Simulation summary

Calculations on the ZnSe(110)/AlGaAs2(112) [zincblende (110)] interface, coincidence cell 2 with r2SCAN+rVV10 (remark: not checked against measurements) yield a valence offset (film less substrate) of -0.60 eV and a conduction offset (film less substrate) of -0.20 eV.
Calculations on the Sc2Se3(001)/Y2O3(110) interface with r2SCAN+rVV10 with HSE06 band edges yield a valence offset (film less substrate) of 2.43 eV and a conduction offset (film less substrate) of -2.00 eV.
Calculations on the AlGaAs2(112) [zincblende (110)]/ZnSnP2(110) interface, coincidence cell 3 with r2SCAN+rVV10 with dielectric-dependent hybrid r2SCAN band edges (remark: not checked against measurements) yield a valence offset (film less substrate) of 0.02 eV and a conduction offset (film less substrate) of 0.10 eV.
Calculations on the trigonal GeO2(10-10)/ZnGa2O4(111) interface with r2SCAN+rVV10 with HSE06 band edges yield a valence offset (film less substrate) of -1.37 eV and a conduction offset (film less substrate) of -0.35 eV.
With r2SCAN+rVV10 with HSE06 band edges, we obtain for the MgF2(110)/SnSb2Te4(0001) interface a valence offset (film less substrate) of -6.50 eV and a conduction offset (film less substrate) of 2.91 eV.
Calculations on R-3 MgPSe3(0001) on P63mc GaN(0001)A with r2SCAN+rVV10 with HSE06 band edges yield a valence offset (film less substrate) of 0.73 eV and a conduction offset (film less substrate) of 0.53 eV.
With r2SCAN+rVV10 with HSE06 band edges, we obtain for the PbS(100)/cubic CdSe(110) interface a valence offset (film less substrate) of 0.649 eV.
Calculations on F-43m ErAuSn(110) on I4/mmm Sr2TiO4(001) with r2SCAN+rVV10 with HSE06 band edges (remark: 4f levels left out) yield a valence offset (film less substrate) of 3.78 eV and a conduction offset (film less substrate) of 0.27 eV.